Computed values

With r²SCAN, we obtain for CuGaGe2P4 (space group #82) a magnetic moment of 0.00 μB/formula unit.
With LAK, we obtain for NaCrTiS4 (space group Cm) (remark: other calculations of this phase find no net moment) a magnetic moment of 3.00 μB/formula unit.
Calculations on NbRuIn2Sn3 (space group #132) with r²SCAN (remark: the magnetic order is undecided) yield a magnetic moment of 0.37 μB/formula unit.
Calculations on Ti2Cd3C (space group #194) with r²SCAN yield a magnetic moment of 0.00 μB/formula unit.
Calculations on Ca2MgO3 (space group #164) with r²SCAN yield a magnetic moment of 0.00 μB/formula unit.
Calculations on TaRe2B6 (space group #166) with r²SCAN yield a magnetic moment of 0.00 μB/formula unit.
With r2SCAN+rVV10, we obtain for Mg4Re2Te3O20 (space group #147) a magnetic moment of 0.00 μB/formula unit.
Calculations on MoSeI (space group F-43m) with r²SCAN yield a magnetic moment of 0.00 μB/formula unit.
With r²SCAN, we obtain for Cr3AlC2 (space group #194) a magnetic moment of 2.33 μB/formula unit.
Calculations on CaPbTi2O6 (space group #26) with r²SCAN yield a magnetic moment of 0.00 μB/formula unit.
Calculations on Zr3Ta2N6 (space group #164) with r²SCAN yield a magnetic moment of 0.00 μB/formula unit.
With r²SCAN, we obtain for MnRh6Pd (space group #123) a magnetic moment of 0.00 μB/formula unit.
Calculations on Na3NiGaSi (space group #164) with r2SCAN+rVV10 yield a magnetic moment of 0.00 μB/formula unit.
Calculations on Ti3RhCo2 (space group #123) with MGGAC (remark: doubtful) yield a magnetic moment of 2.56 μB/formula unit.
Calculations on InCr2VS6 (space group #148) with r2SCAN+rVV10 yield a magnetic moment of 8.0 μB/formula unit.
With r²SCAN, we obtain for Ca3Sb2S3 (space group #129) a magnetic moment of 0.00 μB/formula unit.